Computed values

monoclinic hafnium oxide, Si-Ca pair (Si_{Hf}–Ca_{Hf}) / HSE06 (remark: some electrons of Ca_Hf–Si_Hf(-3) may be the host's own) / Eb (energy cost of separating the pair) for Ca_{Hf}′′ + Si_{Hf}′ -> (Ca_{Hf}-Si_{Hf})′′′: 0.20 eV